Y4CNS2 (P-3m1)
functional: r²SCAN
energy above hull (E_hull): 60 meV per atom
cohesive energy: 6.15 eV atom⁻¹
total density of states (TDOS) at EF: 0.25 per eV per atom
Sommerfeld parameter γ from the bare DOS at EF: 4.72 mJ/(mol K²)
theoretical density: 4.99 g/cm3

Cr (Im-3m)
functional: PBEsol+DMFT
Sommerfeld coefficient γ: 1.904 mJ/(mol K²)
experimental value: Sommerfeld coefficient 1.4 mJ/(mol K²) (bcc)